Formula  Symmetry  Functional  Result
TaNbS (tantalum niobium sulfide)  No. 129  vdW-DF3-opt2  unit-cell volume 100.3 Å³; number of atoms in the cell 6
ClKO2Se  No. 11  DFT-r2SCAN  unit-cell volume 224.0 Å³; number of formula units Z 2; volume per atom 22.40 Å³
B2 CuPd  Pm-3m  PET-OMat-S (machine-learned potential)  unit-cell volume 27.24 Å³; number of atoms in the cell 2; volume per atom 13.62 Å³
Hf-Cu-Pd-Al compound Hf2CuPdAl2  No. 12  SevenNet-0 (machine-learned potential)  unit-cell volume (12 atoms) 199.1 Å³
ordered CdS0.2Te0.8  No. 119  DFT-HSE06  unit-cell volume (20 atoms) 663.1 Å³
Ca-La-Pd-Cu compound CaLaPdCu  No. 6  DFT-PBEsol  unit-cell volume (Z = 1) 94.21 Å³
LaBeGe (lanthanum beryllium germanide)  No. 187  DFT-r2SCAN  unit-cell volume 62.73 Å³; number of atoms in the cell 3
GaP (gallium monophosphide)  No. 220  DFT-HSE06  unit-cell volume 473.8 Å³; number of formula units Z 12; volume per atom 19.74 Å³
α-cristobalite silicon(IV) oxide  No. 92  non-SCC DFTB (tight binding)  unit-cell volume 162.3 Å³; number of atoms in the cell 12
Li-Ti-Ni-In compound LiTiNiIn  No. 216  DFT-r2SCAN  unit-cell volume (16 atoms) 229.0 Å³; volume per atom 14.31 Å³
Mn-Hg-Ga compound Mn2HgGa  No. 123  PET-OMat-S (machine-learned potential)  unit-cell volume (Z = 1) 62.54 Å³; volume per atom 15.63 Å³
AlGaMgSe3Te  No. 1  rev-vdW-DF2  unit-cell volume (7 atoms) 189.7 Å³; volume per atom 27.11 Å³
Pr2Hf2O7 (praseodymium hafnium oxide)  No. 227  DFT-r2SCAN  unit-cell volume 1230 Å³; number of atoms in the cell 88
Zr-Zn-Ag compound ZrZnAg  No. 129  SCAN+rVV10  unit-cell volume 106.6 Å³; number of formula units Z 2
BaMoSe4 (barium molybdenum selenide)  No. 125  DFT-r2SCAN  unit-cell volume 415.1 Å³; number of atoms in the cell 12
Cu2FKP2Se2Si4Zr4  No. 115  r²SCAN+rVV10  unit-cell volume (Z = 1) 284.3 Å³
LuBe2C2 (lutetium beryllium carbide)  No. 164  DFT-r2SCAN  unit-cell volume 49.75 Å³; number of formula units Z 1
ZrVN2  P-6  DFT-r2SCAN  unit-cell volume (12 atoms) 133.6 Å³; volume per atom 11.13 Å³
Hg3Se2Te  P3m1  DFT-PBEsol  unit-cell volume 185.0 Å³; number of formula units Z 1; volume per atom 30.83 Å³
RbLiSO3·2H2O  No. 8  DFT-r2SCAN  unit-cell volume (Z = 2) 284.9 Å³
ordered Ta0.5Nb0.5N  No. 5  DFT-PBEsol  unit-cell volume (24 atoms) 256.0 Å³
Hg2ZnS3 (mercury zinc sulfide)  No. 119  DFT-PBEsol  unit-cell volume 279.0 Å³; number of formula units Z 2; volume per atom 23.25 Å³
S3SeTe2Zn6  No. 8  PET-MAD-S 1.6 (machine-learned potential)  unit-cell volume 551.4 Å³; number of formula units Z 2
B2CrO6Y  No. 148  DFT-r2SCAN  unit-cell volume (hexagonal axes, 30 atoms) 305.4 Å³